First-principles data

According to r²SCAN, LiIrSb (P4/nmm) has a mean imaginary dielectric constant ε₂ due to interband transitions at wavelengths of 800 to 2500 nm of 7.2.